Task: estimate the r2SCAN result for the Sc4FeCo3(100) surface in I4/mmm (8.7 Å thick layer).
Answer: γ_surf 1.55 J/m²

Task: estimate the r2SCAN result for the NiTi3S6(0001) surface in R-3.
Answer: γ_surf 0.39 J/m²